Simulation summary

When Be4CaSiP2 (R-3m, no. 166) is calculated with r2SCAN meta-GGA, the magnetic moment per formula unit is 0.00 μB.
When the Hf-Ni-Pd compound Hf2Ni3Pd3 (P63/mmc, no. 194) is calculated with r2SCAN meta-GGA, the total magnetic moment is 0.00 μB per formula unit.
When the Pd-Ga compound PdGa (Pm-3m, no. 221) is calculated with r2SCAN meta-GGA, the net moment per formula unit is 0.00 μB.
When L10 CoPt (P4/mmm) is calculated with HSEsol (remark: doubtful: the cell isn't fully relaxed), the net magnetic moment is 2.73 μB per formula unit.
We ran r2SCAN meta-GGA on Co2As (cobalt arsenide) (P4/nmm, no. 129) and found that its net magnetic moment is 0.00 μB per formula unit.
We ran r2SCAN meta-GGA on the Fe-Ni-Ir-Pt compound Fe2NiIrPt (R3m, no. 160) and found that its net magnetic moment is 8.49 μB/formula unit.
When rock-salt CrN (Fm-3m) is calculated with PBE+D3 (remark: in its own antiferromagnetic order), the magnetic moment is 0.00 μB/formula unit.
We ran r2SCAN meta-GGA on KPd2Se3 (potassium palladium selenide) (P-3m1, no. 164) and found that its net moment per formula unit is 0.00 μB.
We ran HSE06 hybrid DFT on RbPb2F5 (rubidium lead fluoride) (Immm, no. 71) and found that its magnetic moment is 0.00 μB/formula unit.
We ran r2SCAN meta-GGA on BaPd2SnAs (barium palladium tin arsenide) (P21/m, no. 11) and found that its total magnetic moment is 0.00 μB per formula unit.
When Ru2Ag3AuO10 (ruthenium silver gold oxide) (Pmm2, no. 25) is calculated with rev-vdW-DF2, the magnetic moment per formula unit is 0.26 μB.
We ran HSEsol on K2CuP (potassium copper phosphide) (Cmcm, no. 63) and found that its total magnetic moment per formula unit is 0.00 μB.
When V2GaO6 (C2/m) is calculated with DFT (PBEsol) (remark: another spin order may be lower), the total magnetic moment is 1.00 μB/formula unit.
When NaZnAs (sodium zinc arsenide) (P4/nmm, no. 129) is calculated with HSE06 hybrid DFT, the total magnetic moment is 0.00 μB per formula unit.
When Sr2MgTeO6 (C2/m) is calculated with r2SCAN meta-GGA, the total spin moment is 0.00 μB per formula unit.
We ran r2SCAN meta-GGA on Th3GeC (Cmcm, no. 63) and found that its total spin moment is 0.00 μB per formula unit.
We ran rev-vdW-DF2 on VSn2S2Se4 (C2/m) (remark: another spin order may be lower) and found that its total spin moment per formula unit is 0.69 μB.
When Sr2CuSe (strontium copper selenide) (P3m1, no. 156) is calculated with r2SCAN meta-GGA, the total magnetic moment is 0.00 μB per formula unit.
When Y2Zr4O11 (yttrium zirconium oxide) (Cm, no. 8) is calculated with DFT (PBE), the total magnetic moment is 0.00 μB per formula unit.
When GeNbTe6 (C2/m, no. 12) is calculated with r2SCAN+D4, the total spin moment is 0.00 μB/formula unit.
We ran rev-vdW-DF2 on Bi2O3 (R-3c) and found that its magnetic moment is 0.00 μB per formula unit.
We ran AM05 on rutile VO2 (P42/mnm) and found that its net moment m per formula unit is 0.97 μ_B.
We ran r2SCAN+rVV10 on the La-Pd-Al compound La3Pd4Al7 (C2/m, no. 12) and found that its total magnetic moment is 0.00 μB per formula unit.
We ran DFT (PBE) on Ba2MgFe4Sn4 (Cmcm) (remark: another spin order may be lower) and found that its magnetic moment per formula unit is 9.40 μB.